When lithium magnesium palladium oxide (Li2MgPdO4) (space group P2/m, monoclinic) is calculated with r2SCAN, the electron effective mass for density of states calculations is 3.5 mₑ, the conduction-band effective DOS at room temperature is 1.6e+20 per cm³, the energy separation to the next conduction band is 1.08 eV, the mh is 2.2 mₑ, the effective hole mass for density of states calculations is 2.9 mₑ and the effective density of states at the valence band edge at room temperature is 1.2e+20 per cm³. We ran r2SCAN on KPr(SO4)2 (space group P-1, triclinic) and found that its electron effective mass for density of states calculations is 9.1 mₑ, its conduction-band effective DOS at room temperature is 6.9e+20 per cm³, its energy separation to the next conduction band is 0.10 eV, its mh is 14 mₑ, its effective hole mass for density of states calculations is 13 mₑ and its effective density of states at the valence band edge at room temperature is 1.2e+21 per cm³. When Ce3Sb2N2 (space group C2/m) is calculated with r2SCAN, the electron effective mass for density of states calculations is 7.0 mₑ, the conduction-band effective DOS at room temperature is 4.6e+20 per cm³, the energy separation to the next conduction band is 0.01 eV, the mh is 1.1 mₑ, the effective hole mass for density of states calculations is 1.9 mₑ and the effective density of states at the valence band edge at room temperature is 6.6e+19 per cm³. When rubidium cadmium fluoride (RbCdF3) (space group R-3c, rhombohedral) is calculated with r2SCAN, the electron effective mass for density of states calculations is 0.45 mₑ, the conduction-band effective DOS at room temperature is 7.7e+18 per cm³, the energy separation to the next conduction band is 4.18 eV, the mh is 1.1 mₑ, the effective hole mass for density of states calculations is 7.1 mₑ and the effective density of states at the valence band edge at room temperature is 4.8e+20 per cm³. When francium calcium bromide (Fr2CaBr4) (space group I4/mmm, tetragonal) is calculated with r2SCAN+rVV10, the electron effective mass for density of states calculations is 0.35 mₑ, the conduction-band effective DOS at room temperature is 5.1e+18 per cm³, the energy separation to the next conduction band is 0.47 eV, the mh is 7.3 mₑ, the effective hole mass for density of states calculations is 9.6 mₑ and the effective density of states at the valence band edge at room temperature is 7.4e+20 per cm³. When Ca5Sb2As2 (space group Cmce, orthorhombic) is calculated with r2SCAN+rVV10, the electron effective mass for density of states calculations is 4.6 mₑ, the conduction-band effective DOS at room temperature is 2.5e+20 per cm³, the energy separation to the next conduction band is 0.00 eV, the mh is 0.67 mₑ, the effective hole mass for density of states calculations is 0.83 mₑ and the effective density of states at the valence band edge at room temperature is 1.9e+19 per cm³. When Cs2Pd(CO3)2 (space group C2/m, monoclinic) is calculated with r2SCAN, the electron effective mass for density of states calculations is 6.8 mₑ, the conduction-band effective DOS at room temperature is 4.4e+20 per cm³, the energy separation to the next conduction band is 3.96 eV, the mh is 4.5 mₑ, the effective hole mass for density of states calculations is 14 mₑ and the effective density of states at the valence band edge at room temperature is 1.3e+21 per cm³. We ran r2SCAN+U on lithium nickel iron oxide (Li5Ni4FeO10) (space group C2/m, monoclinic) and found that its electron effective mass for density of states calculations is 1.6 mₑ, its conduction-band effective DOS at room temperature is 5e+19 per cm³, its CB1–CB2 separation within the CBM spin channel is 0.06 eV, its separation between Ec↑ and Ec↓ is 0.91 eV, its mh is 1.5 mₑ and its effective hole mass for density of states calculations is 1.7 mₑ. When AlAmTeO6 (space group P-31c, trigonal) is calculated with r2SCAN, the electron effective mass for density of states calculations is 15 mₑ, the conduction-band effective DOS at room temperature is 1.4e+21 per cm³, the CB1–CB2 separation within the CBM spin channel is 0.00 eV, the separation between Ec↑ and Ec↓ is 1.48 eV, the mh is 7.6 mₑ and the effective hole mass for density of states calculations is 12 mₑ. When Ti3O5(SeO3) (space group P1, triclinic) is calculated with r2SCAN, the electron effective mass for density of states calculations is 2.3 mₑ, the conduction-band effective DOS at room temperature is 8.5e+19 per cm³, the energy separation to the next conduction band is 0.34 eV, the mh is 3.4 mₑ, the effective hole mass for density of states calculations is 5.1 mₑ and the effective density of states at the valence band edge at room temperature is 2.9e+20 per cm³. We ran r2SCAN+rVV10 on Cs2KLiTe2 (space group Ibam) and found that its electron effective mass for density of states calculations is 0.28 mₑ, its conduction-band effective DOS at room temperature is 3.6e+18 per cm³, its energy separation to the next conduction band is 0.14 eV, its mh is 1.9 mₑ, its effective hole mass for density of states calculations is 4.1 mₑ and its effective density of states at the valence band edge at room temperature is 2.1e+20 per cm³. We ran r2SCAN+rVV10 on C8H18N2O9 (space group P2/c, monoclinic) and found that its electron effective mass for density of states calculations is 6.0 mₑ, its conduction-band effective DOS at room temperature is 3.7e+20 per cm³, its energy separation to the next conduction band is 0.04 eV, its mh is 32 mₑ, its effective hole mass for density of states calculations is 18 mₑ and its effective density of states at the valence band edge at room temperature is 2e+21 per cm³. When NaCuP2O7 (space group Cc) is calculated with r2SCAN, the electron effective mass for density of states calculations is 6.5 mₑ, the conduction-band effective DOS at room temperature is 4.2e+20 per cm³, the energy separation to the next conduction band is 0.27 eV, the mh is 4.5 mₑ, the effective hole mass for density of states calculations is 6.8 mₑ and the effective density of states at the valence band edge at room temperature is 4.4e+20 per cm³. We ran r2SCAN+rVV10 on cesium thallium silver iodide (CsTlAg2I4) (space group I222, orthorhombic) and found that its electron effective mass for density of states calculations is 2.9 mₑ, its conduction-band effective DOS at room temperature is 1.3e+20 per cm³, its energy separation to the next conduction band is 1.17 eV, its mh is 0.82 mₑ, its effective hole mass for density of states calculations is 0.90 mₑ and its effective density of states at the valence band edge at room temperature is 2.2e+19 per cm³. We ran r2SCAN on TlIO3 (space group R3m, rhombohedral) and found that its electron effective mass for density of states calculations is 0.94 mₑ, its conduction-band effective DOS at room temperature is 2.3e+19 per cm³, its energy separation to the next conduction band is 0.00 eV, its mh is 1.7 mₑ, its effective hole mass for density of states calculations is 1.9 mₑ and its effective density of states at the valence band edge at room temperature is 6.7e+19 per cm³. We ran r2SCAN+rVV10 on Na3Ac2NpTe6 (space group C2/m) and found that its electron effective mass for density of states calculations is 1.2 mₑ, its conduction-band effective DOS at room temperature is 3.4e+19 per cm³, its CB1–CB2 separation within the CBM spin channel is 0.17 eV, its mh is 2.9 mₑ, its effective hole mass for density of states calculations is 2.8 mₑ and its effective density of states at the valence band edge at room temperature is 1.2e+20 per cm³. We ran r2SCAN+rVV10 on Cs5AsP4Se12 (space group P42/m, tetragonal) and found that its electron effective mass for density of states calculations is 3.8 mₑ, its conduction-band effective DOS at room temperature is 1.8e+20 per cm³, its energy separation to the next conduction band is 0.00 eV, its mh is 2.0 mₑ, its effective hole mass for density of states calculations is 2.1 mₑ and its effective density of states at the valence band edge at room temperature is 7.8e+19 per cm³. When Cd2Ru(CN)6 (space group P-31m, trigonal) is calculated with r2SCAN, the electron effective mass for density of states calculations is 0.81 mₑ, the conduction-band effective DOS at room temperature is 1.8e+19 per cm³, the energy separation to the next conduction band is 1.65 eV, the mh is 1.8 mₑ, the effective hole mass for density of states calculations is 3.8 mₑ and the effective density of states at the valence band edge at room temperature is 1.9e+20 per cm³. When C26H18Br4CuN4O2 (space group P-1, triclinic) is calculated with r2SCAN+rVV10, the electron effective mass for density of states calculations is 10 mₑ, the conduction-band effective DOS at room temperature is 8.1e+20 per cm³, the CB1–CB2 separation within the CBM spin channel is 1.78 eV, the separation between Ec↑ and Ec↓ is 1.79 eV, the mh is 3.7 mₑ and the effective hole mass for density of states calculations is 4.4 mₑ. When IrSe2F (space group R3m, rhombohedral) is calculated with r2SCAN+rVV10, the electron effective mass for density of states calculations is 5.6 mₑ, the conduction-band effective DOS at room temperature is 3.3e+20 per cm³, the energy separation to the next conduction band is 1.29 eV, the mh is 1.7 mₑ, the effective hole mass for density of states calculations is 6.5 mₑ and the effective density of states at the valence band edge at room temperature is 4.1e+20 per cm³. We ran r2SCAN on K2Pt(IO3)6 (space group R-3, rhombohedral) and found that its electron effective mass for density of states calculations is 21 mₑ, its conduction-band effective DOS at room temperature is 2.5e+21 per cm³, its energy separation to the next conduction band is 0.00 eV, its mh is 6.5 mₑ, its effective hole mass for density of states calculations is 12 mₑ and its effective density of states at the valence band edge at room temperature is 1e+21 per cm³. When C15H9NO3 (space group P21, monoclinic) is calculated with r2SCAN+rVV10, the electron effective mass for density of states calculations is 3.3 mₑ, the conduction-band effective DOS at room temperature is 1.5e+20 per cm³, the energy separation to the next conduction band is 0.00 eV, the mh is 21 mₑ, the effective hole mass for density of states calculations is 11 mₑ and the effective density of states at the valence band edge at room temperature is 9.5e+20 per cm³. We ran r2SCAN+rVV10 on Ba4As2BrCl (space group P2/m, monoclinic) and found that its electron effective mass for density of states calculations is 1.1 mₑ, its conduction-band effective DOS at room temperature is 2.7e+19 per cm³, its energy separation to the next conduction band is 0.00 eV, its mh is 3.4 mₑ, its effective hole mass for density of states calculations is 7.3 mₑ and its effective density of states at the valence band edge at room temperature is 4.9e+20 per cm³. When Na2MnGe2S6 (space group Cc) is calculated with r2SCAN, the electron effective mass for density of states calculations is 2.0 mₑ, the conduction-band effective DOS at room temperature is 7.1e+19 per cm³, the CB1–CB2 separation within the CBM spin channel is 0.00 eV, the mh is 6.4 mₑ, the effective hole mass for density of states calculations is 5.3 mₑ and the effective density of states at the valence band edge at room temperature is 3e+20 per cm³. When K2CuGeBr5 (space group Cmc21, orthorhombic) is calculated with r2SCAN+rVV10, the electron effective mass for density of states calculations is 1.7 mₑ, the conduction-band effective DOS at room temperature is 5.7e+19 per cm³, the energy separation to the next conduction band is 0.07 eV, the mh is 2.6 mₑ, the effective hole mass for density of states calculations is 4.8 mₑ and the effective density of states at the valence band edge at room temperature is 2.7e+20 per cm³. When barium tin oxide (Ba3SnO4) (space group Pmn21, orthorhombic) is calculated with r2SCAN, the electron effective mass for density of states calculations is 1.3 mₑ, the conduction-band effective DOS at room temperature is 3.6e+19 per cm³, the energy separation to the next conduction band is 0.02 eV, the mh is 0.93 mₑ, the effective hole mass for density of states calculations is 1.4 mₑ and the effective density of states at the valence band edge at room temperature is 4.2e+19 per cm³. We ran r2SCAN+rVV10 on calcium zinc antimonide (Ca2Zn2Sb3) (space group C2/m, monoclinic) and found that its electron effective mass for density of states calculations is 0.82 mₑ, its conduction-band effective DOS at room temperature is 1.9e+19 per cm³, its energy separation to the next conduction band is 0.10 eV, its mh is 0.30 mₑ, its effective hole mass for density of states calculations is 0.72 mₑ and its effective density of states at the valence band edge at room temperature is 1.5e+19 per cm³. When CaRuO3 (space group R-3) is calculated with r2SCAN, the electron effective mass for density of states calculations is 33 mₑ, the conduction-band effective DOS at room temperature is 4.7e+21 per cm³, the CB1–CB2 separation within the CBM spin channel is 0.00 eV, the mh is 5.6 mₑ, the effective hole mass for density of states calculations is 12 mₑ and the effective density of states at the valence band edge at room temperature is 1e+21 per cm³. When barium strontium cobalt oxide (Ba3SrCo4O12) (space group Pm, monoclinic) is calculated with r2SCAN+U, the electron effective mass for density of states calculations is 19 mₑ, the conduction-band effective DOS at room temperature is 2.1e+21 per cm³, the CB1–CB2 separation within the CBM spin channel is 0.01 eV, the mh is 3.7 mₑ, the effective hole mass for density of states calculations is 5.0 mₑ and the effective density of states at the valence band edge at room temperature is 2.8e+20 per cm³. We ran r2SCAN+U on potassium vanadium oxide (KV6O11) (space group P21, monoclinic) and found that its electron effective mass for density of states calculations is 3.1 mₑ, its conduction-band effective DOS at room temperature is 1.4e+20 per cm³, its CB1–CB2 separation within the CBM spin channel is 0.00 eV, its separation between Ec↑ and Ec↓ is 0.78 eV, its mh is 4.7 mₑ and its effective hole mass for density of states calculations is 3.7 mₑ. We ran r2SCAN+U on Ce3CCl5 (space group C2/c, monoclinic) and found that its electron effective mass for density of states calculations is 14 mₑ, its conduction-band effective DOS at room temperature is 1.4e+21 per cm³, its CB1–CB2 separation within the CBM spin channel is 0.00 eV, its separation between Ec↑ and Ec↓ is 0.53 eV, its effective hole mass for density of states calculations is 18 mₑ and its effective density of states at the valence band edge at room temperature is 1.9e+21 per cm³. When C2H12Br4HgN6 (space group C2/c, monoclinic) is calculated with r2SCAN+rVV10, the electron effective mass for density of states calculations is 0.95 mₑ, the conduction-band effective DOS at room temperature is 2.3e+19 per cm³, the energy separation to the next conduction band is 0.20 eV, the mh is 5.0 mₑ, the effective hole mass for density of states calculations is 4.1 mₑ and the effective density of states at the valence band edge at room temperature is 2.1e+20 per cm³.